Within r²SCAN and r²SCAN+rVV10, C$_7$H$_3$N$_2$NaO$_6$ (P3$_1$21, #152) (remark: signs depend on the cell's orientation) is found to have an electrons' part of the Pockels coefficient (r11) of -1.10 pm/V and an electrons' part of the Pockels coefficient (r41) of 0.00 pm/V.
SiP$_2$S$_6$ (R3, #146) was studied in r²SCAN and r²SCAN+rVV10 (remark: signs depend on the cell's orientation), where its electrons' part of the Pockels coefficient (r22) equals 1.12 pm/V, its electrons' part of the Pockels coefficient (r33) equals 1.19 pm/V, its electrons' part of the Pockels coefficient (r41) equals 0.00 pm/V, its electrons' part of the Pockels coefficient (r51) equals -0.05 pm/V, its electrons' part of the Pockels coefficient (r13) equals -0.03 pm/V and its electrons' part of the Pockels coefficient (r11) equals -0.02 pm/V.
Within DFT-r2SCAN, chalcopyrite ZnSiAs2 (I-42d) (remark: signs depend on the cell's orientation) is found to have an electrons' part of the Pockels coefficient (r63) of -3.00 pm/V and an electrons' part of the Pockels coefficient (r41) of -2.95 pm/V.
Within DFT-r2SCAN, MgCdS2 (P-4m2) (remark: signs depend on the cell's orientation) is found to have an electrons' part of the Pockels coefficient (r51) of -1.38 pm/V and an electrons' part of the Pockels coefficient (r13) of -1.36 pm/V.
CoAl$_3$O$_6$ (cobalt aluminum oxide) (R3, #146) was studied in r²SCAN and r²SCAN+U (remark: signs depend on the cell's orientation), where its electrons' part of the Pockels coefficient (r33) equals -2.20 pm/V, its electrons' part of the Pockels coefficient (r13) equals -0.03 pm/V, its electrons' part of the Pockels coefficient (r11) equals -0.72 pm/V, its electrons' part of the Pockels coefficient (r22) equals 0.93 pm/V, its electrons' part of the Pockels coefficient (r41) equals 0.00 pm/V and its electrons' part of the Pockels coefficient (r51) equals -0.03 pm/V.
Within DFT-r2SCAN, swedenborgite (NaBe$_4$SbO$_7$) (remark: signs depend on the cell's orientation) is found to have an electrons' part of the Pockels coefficient (r33) of -0.17 pm/V, an electrons' part of the Pockels coefficient (r13) of 0.09 pm/V and an electrons' part of the Pockels coefficient (r51) of 0.09 pm/V.
InSnO2F (P4mm) was studied in r²SCAN and r²SCAN+rVV10 (remark: signs depend on the cell's orientation), where its electrons' part of the Pockels coefficient (r33) equals 2.78 pm/V, its electrons' part of the Pockels coefficient (r51) equals 0.09 pm/V and its electrons' part of the Pockels coefficient (r13) equals 0.08 pm/V.
Within r²SCAN and r²SCAN+rVV10, HgCd$_7$Te$_8$ (mercury cadmium telluride) (F$\bar{4}$3m, #216) (remark: signs depend on the cell's orientation) is found to have an electrons' part of the Pockels coefficient (r41) of 6.18 pm/V.
BaCa2SbAs (P4mm) was studied in r²SCAN and r²SCAN+rVV10 (remark: signs depend on the cell's orientation), where its electrons' part of the Pockels coefficient (r51) equals -2.36 pm/V, its electrons' part of the Pockels coefficient (r13) equals -2.20 pm/V and its electrons' part of the Pockels coefficient (r33) equals 0.79 pm/V.
Within DFT-r2SCAN, LaMoO$_4$Br (Pc, #7) (remark: signs depend on the cell's orientation) is found to have an electrons' part of the Pockels coefficient (r42) of 0.29 pm/V, an electrons' part of the Pockels coefficient (r33) of -0.33 pm/V, an electrons' part of the Pockels coefficient (r23) of 0.28 pm/V, an electrons' part of the Pockels coefficient (r13) of 0.17 pm/V, an electrons' part of the Pockels coefficient (r62) of -0.02 pm/V and an electrons' part of the Pockels coefficient (r21) of -0.02 pm/V.
Within r²SCAN and r²SCAN+rVV10, AgGaGeSe$_4$ (I$\bar{4}$, #82) (remark: signs depend on the cell's orientation) is found to have an electrons' part of the Pockels coefficient (r41) of -3.78 pm/V, an electrons' part of the Pockels coefficient (r63) of -3.80 pm/V, an electrons' part of the Pockels coefficient (r51) of 1.06 pm/V and an electrons' part of the Pockels coefficient (r13) of 1.07 pm/V.
BaB$_2$S$_4$ (Cc, #9) was studied in DFT-r2SCAN (remark: signs depend on the cell's orientation), where its electrons' part of the Pockels coefficient (r21) equals 1.56 pm/V, its electrons' part of the Pockels coefficient (r62) equals 1.64 pm/V, its electrons' part of the Pockels coefficient (r13) equals 0.94 pm/V, its electrons' part of the Pockels coefficient (r11) equals -0.62 pm/V, its electrons' part of the Pockels coefficient (r51) equals 0.92 pm/V and its electrons' part of the Pockels coefficient (r53) equals -1.12 pm/V.